Computed values

Formula & Space group & Method & Remark & Result \\
\hline
Ti2FeNiPd2Al2 & P-4m2 & DFT (r2SCAN) & - & magnetic moment per formula unit 0.00 μB \\
yttrium iridium silicide Y3Ir2Si3 & Cmcm & DFT (r2SCAN) & - & total spin moment per formula unit 0.00 μB \\
Pd2ZnAl2 & P4/mbm & DFT (r2SCAN) & - & net moment per formula unit 0.00 μB \\
tantalum tungsten silicide TaW3Si8 & P4/mmm & DFT (r2SCAN) & - & magnetic moment 0.00 μB/formula unit \\
calcium gallium nitride CaGa2N2 & R-3m & DFT (r2SCAN) & - & total magnetic moment 0.00 μB per formula unit \\
niobium manganese phosphide Nb3MnP4 & P-6m2 & r2SCAN+rVV10 & the magnetic order is undecided & magnetic moment 3.08 μB/formula unit \\
Sc-Ga compound ScGa & Pm-3m & DFT (r2SCAN) & - & magnetic moment 0.00 μB/formula unit \\
RhTeCl & Pmmn & r2SCAN+D4 & - & total spin moment 0.00 μB/formula unit \\
barium nickel tin germanide Ba6NiSnGe & Immm & DFT-PBE & - & total magnetic moment 0.00 μB/formula unit \\
Mn4PdPtNi4 & P4/m & DFT (LDA) & another spin order may be lower & total spin moment 16.02 μB per formula unit \\
TlBa2Hg2V3O12 & I41/acd & DFT (r2SCAN) & - & magnetic moment per formula unit 0.00 μB \\
Zr-V-Mn compound Zr2VMn & R-3m & DFT-PBEsol & - & total magnetic moment 0.00 μB per formula unit \\
Ta-Mo-Os compound Ta2MoOs & Fm-3m & DFT (r2SCAN) & - & net moment per formula unit 0.00 μB \\
Ba4Pt2Bi & I-42d & r2SCAN+rVV10 & - & total magnetic moment 0.00 μB per formula unit \\
Rh2IrPt4Cu2 & I4mm & r2SCAN+rVV10 & - & net magnetic moment 0.00 μB/formula unit \\
NiAs-type IrSb & - & r2SCAN+rVV10 & - & net magnetic moment 0.00 μB/formula unit \\
HoFeCoGe2 & I-4m2 & DFT (r2SCAN) & 4f moments left out & magnetic moment 4.31 μB/formula unit \\
Fe5B2Ge & I4/mcm & DFT-PBE & - & total magnetic moment 9.23 μB/formula unit \\
nickel tungsten oxide Ni3WO6 & R3 & DFT (r2SCAN) & other calculations of this phase find no net moment & magnetic moment 2.0 μB/formula unit \\
γ-Fe2WO6 & - & r2SCAN+U & - & net moment per formula unit 0.00 μB \\
hafnium manganese germanide HfMnGe & Pnma & DFT (r2SCAN) & - & total magnetic moment 0.00 μB/formula unit \\
sodium zinc iron fluoride Na2ZnFeF6 & Amm2 & DFT (r2SCAN) & another spin order may be lower & total spin moment 4.0 μB/formula unit \\
Np-Rh-Al compound Np2Rh2Al & P4/mbm & DFT-PBEsol & another spin order may be lower & total magnetic moment per formula unit 6.75 μB \\
CaCoGa5 & P4/mmm & DFT (r2SCAN) & - & net moment per formula unit 0.00 μB \\
europium rhodium arsenide EuRh2As2 & I4/mmm & DFT (r2SCAN) & other calculations of this phase find no net moment & magnetic moment per formula unit 7.13 μB \\
NaLaSiO4 & Pnma & DFT (r2SCAN) & - & net magnetic moment 0.00 μB per formula unit \\
sodium calcium uranium sulfide Na2Ca3US6 & C2/m & DFT (r2SCAN) & - & total magnetic moment 0.00 μB per formula unit \\
PaCu2Ga2 & P4/nmm & DFT (r2SCAN) & - & net magnetisation per formula unit 0.00 μB \\
NaV2O4 & P21/m & r2SCAN+U & the magnetic order is undecided & net magnetisation per formula unit 3.00 μB \\
hafnium nickel antimonide Hf3Ni3Sb4 & I-43d & r2SCAN+rVV10 & - & magnetic moment per formula unit 0.00 μB \\
CaFeO3 & P21/m & r2SCAN+U & - & net moment per formula unit 0.00 μB \\
Ca-Sc-Pd compound CaScPd2 & Fm-3m & DFT (r2SCAN) & - & magnetic moment 0.00 μB per formula unit \\